First-principles data

## FeCdSi5 [No. 40]
PBEsol+DMFT results
electronic heat capacity coefficient: 7.798 mJ/(mol K²)

## Y8Pd [P-62m], -2.4% biaxial strain in the (0001) plane
PBEsol+DMFT results
electronic heat capacity coefficient: 27.261 mJ/(mol K²)

## ZrTi2N [No. 65]
PBEsol+DMFT results
electronic heat capacity coefficient: 3.896 mJ/(mol K²)

## Ti6Sn2O [Fm-3m]
PBEsol+DMFT results
electronic heat capacity coefficient: 48.645 mJ/(mol K²)